1. Hf2Zr3Zn in P4/mmm: r2SCAN volume of the conventional unit cell 129.2 Å³, number of atoms in the cell 6
2. Sc8Si4CN in Cmmm: r2SCAN volume of the conventional unit cell (Z = 2) 517.9 Å³, volume per atom 18.50 Å³
3. monoclinic Tl3Ce2NpSe6 in C2/m: r2SCAN+rVV10 volume of the conventional unit cell (Z = 2) 736.6 Å³
4. tetragonal Y4CuSn3 in I-42m: r2SCAN volume of the conventional unit cell 410.6 Å³, number of formula units Z 2
5. Y3Rh2In in P4/mmm: r2SCAN volume of the conventional unit cell (6 atoms) 133.6 Å³, volume per atom 22.27 Å³
6. tetragonal InSbS2 in P4/mmm: MACE-MPA-0 (machine-learned potential) volume of the conventional unit cell 94.52 Å³, number of atoms in the cell 4
7. rhombohedral CuScHfTiO6 in R3: PBE volume of the conventional unit cell (hexagonal axes, 30 atoms) 352.6 Å³
8. tetragonal Ni4CuZn3 in I4/mmm: r2SCAN volume of the conventional unit cell 181.9 Å³, number of atoms in the cell 16
9. tetragonal Al4N2PAs in I-42m: HSE06 volume of the conventional unit cell 242.6 Å³, number of formula units Z 2
10. orthorhombic MnCo3Pd in Imm2: MACE-MPA-0 (machine-learned potential) volume of the conventional unit cell 123.2 Å³, number of formula units Z 2, volume per atom 12.32 Å³
11. orthorhombic Ni3Cu3Sn2 in Amm2: vdW-DF-cx volume of the conventional unit cell (16 atoms) 211.6 Å³, volume per atom 13.23 Å³
12. TiPt2Cd in I4/mmm: r2SCAN volume of the conventional unit cell 127.8 Å³, number of formula units Z 2, volume per atom 15.98 Å³
13. ZrSeTe in P-3m1: LDA volume of the conventional unit cell 152.9 Å³, number of formula units Z 2
14. monoclinic Ge3Si3N8 in Pm: PET-MAD-S 1.6 (machine-learned potential) volume of the conventional unit cell 158.6 Å³, number of atoms in the cell 14, volume per atom 11.33 Å³
15. rhombohedral BiAlO3 in R3m: PET-MAD-S 1.6 (machine-learned potential) volume of the conventional unit cell (hexagonal axes) 167.4 Å³, number of atoms in the cell 15
16. tetragonal SrIr2Ge2 in I4/mmm: r2SCAN+rVV10 volume of the conventional unit cell (Z = 2) 187.6 Å³
17. tetragonal CaSc2Si2 in P4_2/mnm: r2SCAN volume of the conventional unit cell 430.4 Å³, number of atoms in the cell 20
18. BeAg2PbS4 in I-42m: vdW-DF3-opt2 volume of the conventional unit cell (16 atoms) 347.4 Å³
19. cubic ThRhP in F-43m: revM06 volume of the conventional unit cell 261.3 Å³, number of formula units Z 4
20. monoclinic AgNb2Te4 in C2/m: r2SCAN+rVV10 volume of the conventional unit cell 351.3 Å³, number of atoms in the cell 14
21. monoclinic LaPt2Sn2 in C2/m: r2SCAN volume of the conventional unit cell (Z = 2) 232.6 Å³
22. MoN2 in P-6m2: PBEsol volume of the conventional unit cell (Z = 1) 27.96 Å³
23. monoclinic Sc4GeTe3 in P2/c: r2SCAN volume of the conventional unit cell (16 atoms) 393.1 Å³
24. rhombohedral GeSb2Te4 in R3m: rev-vdW-DF2 volume of the conventional unit cell (hexagonal axes) 654.7 Å³, number of formula units Z 3, volume per atom 31.18 Å³
25. ScRh4Ga3 in R-3m: LDA volume of the conventional unit cell (hexagonal axes) 327.8 Å³, number of formula units Z 3
26. full-Heusler Ru2TiSi: PBE0 volume of the conventional unit cell (16 atoms) 209.3 Å³
27. hcp Ru in P63/mmc: PET-OMAD-S (machine-learned potential) volume of the conventional unit cell 26.62 Å³, number of atoms in the cell 2, volume per atom 13.31 Å³
28. rhombohedral Sn2Ge2Sb5 in R3m: r2SCAN+rVV10 volume of the conventional unit cell (hexagonal axes, 54 atoms) 1615 Å³
29. trigonal KAu8Ga14 in P-3m1: r2SCAN volume of the conventional unit cell 468.5 Å³, number of atoms in the cell 23, volume per atom 20.37 Å³
30. Ir2TiGa in Fm-3m: WC volume of the conventional unit cell 228.5 Å³, number of atoms in the cell 16, volume per atom 14.28 Å³
31. tetragonal Sc2InY2N5 in I4mm: r2SCAN volume of the conventional unit cell 260.9 Å³, number of formula units Z 2
32. trigonal CsSrBiBr6 in P312: PET-OMAD-S+D3(BJ) (machine-learned potential) (remark: doubtful: it relaxed to a cell whose proportions differ from the given one's by over 8%) volume of the conventional unit cell 352.9 Å³, number of formula units Z 1, volume per atom 39.21 Å³